At the HSE level, BiMgO(BO3) (Pnma) shows a total spin moment of 0.00 μB/formula unit. At the r²SCAN level, Sc2AlN3 (P-3m1, No. 164) shows a total magnetic moment of 0.00 μB per formula unit. According to r²SCAN, Na2UHfSe4 (P2/m) has a total magnetic moment per formula unit of 0.00 μB. At the r²SCAN level, Rb2CaHf11N16 (C2/m, No. 12) shows a net magnetic moment of 0.00 μB per formula unit. At the r²SCAN level, Pt5ZnP (P4/mmm, No. 123) shows a total spin moment per formula unit of 0.00 μB. According to r²SCAN, Li3Ni2Si2 (R-3m) has a magnetic moment of 0.00 μB/formula unit. According to BLYP, D022 VPt3 (I4/mmm) (remark: in its own antiferromagnetic order) has a net magnetic moment per formula unit of 0.00 μB. According to r²SCAN, CdAl2GeN4 (Pmn2_1, No. 31) has a magnetic moment of 0.00 μB per formula unit. At the r²SCAN level, sinhalite (MgAlBO4) shows a net magnetic moment of 0.00 μB/formula unit. At the PBE0 level, ZnTi8Sn7F48 (Fm-3m, No. 225) shows a magnetic moment per formula unit of 0.00 μB. According to PBE+U, KNaFe2F7 (Imm2, No. 44) (remark: another spin order may be lower) has a magnetic moment of 1.00 μB/formula unit. According to HSE, HBr (Cmc2_1, No. 36) has a net moment of 0.00 μB/formula unit. According to r²SCAN, FeGa (P4/mmm, No. 123) has a magnetic moment of 0.00 μB per formula unit. According to r²SCAN, half-Heusler LiInGe has a net magnetic moment of 0.00 μB/formula unit. At the HSE12s level, Ti2ReSe2Te4 (P3m1, No. 156) (remark: another spin order may be lower) shows a total spin moment per formula unit of 0.83 μB. At the r2SCAN+rVV10 level, SrCa2Pb4S7 (I4/mmm, No. 139) shows a total magnetic moment of 0.00 μB per formula unit. At the HISS level, ScMn2In4 (I4/mmm) (remark: another spin order may be lower) shows a net magnetic moment of 8.47 μB per formula unit. At the r²SCAN level, Yb4Ge3O9F6 (Cmcm, No. 63) shows a magnetic moment of 4.00 μB per formula unit. At the HSE level, Li2MnCrO4 (C2/c, No. 15) shows a magnetic moment of 0.00 μB per formula unit. According to r2SCAN+rVV10, RuO2(NO2)(NO3) (P-1) has a total spin moment of 0.00 μB per formula unit. According to GGA-PBE, VCo (P4/mmm, No. 123) has a magnetic moment of 0.00 μB/formula unit. According to r²SCAN, Ba2NiPd2PtTl2In2 (Pm, No. 6) has a net magnetic moment of 0.00 μB per formula unit. According to r²SCAN, NbV2O6 (P1, No. 1) has a net magnetic moment of 0.00 μB per formula unit. According to r²SCAN, HoZrPt6 (P4/mmm, No. 123) (remark: 4f moments left out) has a magnetic moment of 0.00 μB/formula unit. According to r2SCAN+rVV10, inverse spinel NiFe2O4 (P4_122, No. 91) has a net moment of 2.00 μB per formula unit. According to optB86b-vdW, β-TiBr3 has a magnetic moment per formula unit of 0.21 μB. At the r2SCAN+D4 level, Au2TeS (Cm, No. 8) shows a total spin moment per formula unit of 0.00 μB. At the r2SCAN+U level, Na2NiF5 (Immm, No. 71) shows a magnetic moment of 0.00 μB per formula unit. At the r2SCAN+rVV10 level, Cs4OsH6 (Im-3m, No. 229) shows a magnetic moment of 0.48 μB per formula unit. According to HSEsol, CoNi3In2 (Cm, No. 8) (remark: another spin order may be lower) has a total magnetic moment of 3.14 μB per formula unit. At the GGA-PBEsol level, Mn3Al5 (P4/mmm, No. 123) (remark: other calculations of this phase find no net moment) shows a magnetic moment of 3.73 μB per formula unit. At the r²SCAN level, Nb5W4 (I4/mmm, No. 139) shows a net magnetic moment of 0.00 μB per formula unit.